First-principles data

crystal & symmetry & theory & result \\
\hline
RhSn4 & Ccce & r2SCAN & Rh 4d contribution to N(E$_{F}$) in states per eV per Rh atom 0.27; Sn 5s contribution to N(E$_{F}$) in states per eV per Sn atom 0.076; Sn 5p contribution to N(E$_{F}$) in states per eV per Sn atom 0.33 \\
MoFe2ZnN & P4/mmm & r2SCAN & Mo 4d contribution to N(E$_{F}$) in states per eV per Mo atom 0.92; Fe 3d contribution to N(E$_{F}$) in states per eV per Fe atom 0.68; Zn 3d contribution to N(E$_{F}$) in states per eV per Zn atom 0.022; N 2p contribution to N(E$_{F}$) in states per eV per N atom 0.088 \\
CaGa$_{2}$Pt$_{5}$ & No. 71 & r2SCAN & Ca 3d contribution to N(E$_{F}$) in states per eV per Ca atom 0.14; Pt 5d contribution to N(E$_{F}$) in states per eV per Pt atom 0.28; Ga 4s contribution to N(E$_{F}$) in states per eV per Ga atom 0.065; Ga 4p contribution to N(E$_{F}$) in states per eV per Ga atom 0.21 \\
CaCu$_{4}$La$_{2}$Si$_{4}$ & No. 71 & r2SCAN & Ca 3d contribution to N(E$_{F}$) in states per eV per Ca atom 0.40; La 5d contribution to N(E$_{F}$) in states per eV per La atom 0.62; La 4f contribution to N(E$_{F}$) in states per eV per La atom 0.076; Cu 3d contribution to N(E$_{F}$) in states per eV per Cu atom 0.11; Si 3p contribution to N(E$_{F}$) in states per eV per Si atom 0.40 \\
Fe$_{3}$Nb$_{2}$Sn & No. 194 & r2SCAN & Nb 4d contribution to N(E$_{F}$) in states per eV per Nb atom 0.94; Fe 3d contribution to N(E$_{F}$) in states per eV per Fe atom 0.50; Sn 5s contribution to N(E$_{F}$) in states per eV per Sn atom 0.012; Sn 5p contribution to N(E$_{F}$) in states per eV per Sn atom 0.13 \\
LaPdZn2Ga & Imm2 & r2SCAN & La 5d contribution to N(E$_{F}$) in states per eV per La atom 1.13; La 4f contribution to N(E$_{F}$) in states per eV per La atom 0.086; Pd 4d contribution to N(E$_{F}$) in states per eV per Pd atom 0.27; Zn 3d contribution to N(E$_{F}$) in states per eV per Zn atom 0.015; Ga 4s contribution to N(E$_{F}$) in states per eV per Ga atom 0.050; Ga 4p contribution to N(E$_{F}$) in states per eV per Ga atom 0.65 \\
InSc$_{4}$ & No. 87 & r2SCAN & Sc 3d contribution to N(E$_{F}$) in states per eV per Sc atom 0.77; In 5s contribution to N(E$_{F}$) in states per eV per In atom 0.007; In 5p contribution to N(E$_{F}$) in states per eV per In atom 0.22 \\
Ni$_{5}$Sc$_{6}$Zn & No. 65 & r2SCAN & Sc 3d contribution to N(E$_{F}$) in states per eV per Sc atom 0.55; Ni 3d contribution to N(E$_{F}$) in states per eV per Ni atom 0.46; Zn 3d contribution to N(E$_{F}$) in states per eV per Zn atom 0.012 \\
AmBrO & No. 129 & r2SCAN & Am 6d contribution to N(E$_{F}$) in states per eV per Am atom 0.046; Am 5f contribution to N(E$_{F}$) in states per eV per Am atom 0.76; O 2p contribution to N(E$_{F}$) in states per eV per O atom 0.097; Br 4p contribution to N(E$_{F}$) in states per eV per Br atom 0.012 \\
O$_{6}$OsPb$_{2}$ & No. 14 & r2SCAN & Pb 6s contribution to N(E$_{F}$) in states per eV per Pb atom 0.001; Pb 6p contribution to N(E$_{F}$) in states per eV per Pb atom 0.004; Os 5d contribution to N(E$_{F}$) in states per eV per Os atom 0.035; O 2p contribution to N(E$_{F}$) in states per eV per O atom 0.004 \\
Co$_{2}$RhZr$_{3}$ & No. 123 & r2SCAN & Zr 4d contribution to N(E$_{F}$) in states per eV per Zr atom 0.78; Co 3d contribution to N(E$_{F}$) in states per eV per Co atom 0.22; Rh 4d contribution to N(E$_{F}$) in states per eV per Rh atom 0.43 \\
Co$_{2}$O$_{15}$P$_{5}$ & No. 13 & r²SCAN+U & Co 3d contribution to N(E$_{F}$) in states per eV per Co atom 1.73; P 3p contribution to N(E$_{F}$) in states per eV per P atom 0.009; O 2p contribution to N(E$_{F}$) in states per eV per O atom 0.087 \\
LaMg$_{6}$Sr$_{5}$ & No. 71 & r2SCAN & Sr 4d contribution to N(E$_{F}$) in states per eV per Sr atom 0.94; La 5d contribution to N(E$_{F}$) in states per eV per La atom 1.90; La 4f contribution to N(E$_{F}$) in states per eV per La atom 0.15 \\
MnSn2 & I4/mcm & r2SCAN & Mn 3d contribution to N(E$_{F}$) in states per eV per Mn atom 0.49; Sn 5s contribution to N(E$_{F}$) in states per eV per Sn atom 0.055; Sn 5p contribution to N(E$_{F}$) in states per eV per Sn atom 0.29 \\
O$_{6}$OsRa$_{2}$Sr & No. 87 & r2SCAN & Ra 6d contribution to N(E$_{F}$) in states per eV per Ra atom 0.11; Sr 4d contribution to N(E$_{F}$) in states per eV per Sr atom 0.11; Os 5d contribution to N(E$_{F}$) in states per eV per Os atom 2.56; O 2p contribution to N(E$_{F}$) in states per eV per O atom 0.41 \\
Mg$_{3}$Rh$_{2}$RuSn$_{3}$ & No. 189 & r2SCAN & Ru 4d contribution to N(E$_{F}$) in states per eV per Ru atom 0.66; Rh 4d contribution to N(E$_{F}$) in states per eV per Rh atom 0.43; Sn 5s contribution to N(E$_{F}$) in states per eV per Sn atom 0.054; Sn 5p contribution to N(E$_{F}$) in states per eV per Sn atom 0.39 \\
AgBa$_{6}$PdRh$_{2}$ & No. 146 & r2SCAN & Ba 5d contribution to N(E$_{F}$) in states per eV per Ba atom 0.69; Rh 4d contribution to N(E$_{F}$) in states per eV per Rh atom 0.21; Pd 4d contribution to N(E$_{F}$) in states per eV per Pd atom 0.060; Ag 4d contribution to N(E$_{F}$) in states per eV per Ag atom 0.016 \\
B$_{6}$CeCr$_{2}$ & No. 71 & r2SCAN & Ce 5d contribution to N(E$_{F}$) in states per eV per Ce atom 0.14; Ce 4f contribution to N(E$_{F}$) in states per eV per Ce atom 0.78; Cr 3d contribution to N(E$_{F}$) in states per eV per Cr atom 0.72; B 2p contribution to N(E$_{F}$) in states per eV per B atom 0.069 \\
BaCu$_{9}$Ge$_{4}$ & No. 140 & r2SCAN & Ba 5d contribution to N(E$_{F}$) in states per eV per Ba atom 0.32; Cu 3d contribution to N(E$_{F}$) in states per eV per Cu atom 0.062; Ge 4s contribution to N(E$_{F}$) in states per eV per Ge atom 0.031; Ge 4p contribution to N(E$_{F}$) in states per eV per Ge atom 0.23 \\
As$_{2}$Ba$_{5}$Sb$_{5}$ & No. 12 & r²SCAN+rVV10 & Ba 5d contribution to N(E$_{F}$) in states per eV per Ba atom 0.20; Sb 5s contribution to N(E$_{F}$) in states per eV per Sb atom 0.030; Sb 5p contribution to N(E$_{F}$) in states per eV per Sb atom 0.49; As 4s contribution to N(E$_{F}$) in states per eV per As atom 0.14; As 4p contribution to N(E$_{F}$) in states per eV per As atom 0.26 \\
Mg4NiPd3 & R-3m & r2SCAN & Ni 3d contribution to N(E$_{F}$) in states per eV per Ni atom 0.83; Pd 4d contribution to N(E$_{F}$) in states per eV per Pd atom 0.24 \\
Cu$_{2}$Ge$_{2}$Tm & No. 139 & r2SCAN & Tm 5d contribution to N(E$_{F}$) in states per eV per Tm atom 0.34; Cu 3d contribution to N(E$_{F}$) in states per eV per Cu atom 0.071; Ge 4s contribution to N(E$_{F}$) in states per eV per Ge atom 0.015; Ge 4p contribution to N(E$_{F}$) in states per eV per Ge atom 0.19 \\
Zr3IrPt2Al3 & P-62m & r2SCAN & Zr 4d contribution to N(E$_{F}$) in states per eV per Zr atom 0.89; Ir 5d contribution to N(E$_{F}$) in states per eV per Ir atom 0.31; Pt 5d contribution to N(E$_{F}$) in states per eV per Pt atom 0.23; Al 3p contribution to N(E$_{F}$) in states per eV per Al atom 0.41 \\
CuGeLa$_{2}$ & No. 11 & r2SCAN & La 5d contribution to N(E$_{F}$) in states per eV per La atom 1.09; La 4f contribution to N(E$_{F}$) in states per eV per La atom 0.087; Cu 3d contribution to N(E$_{F}$) in states per eV per Cu atom 0.072; Ge 4s contribution to N(E$_{F}$) in states per eV per Ge atom 0.018; Ge 4p contribution to N(E$_{F}$) in states per eV per Ge atom 0.29 \\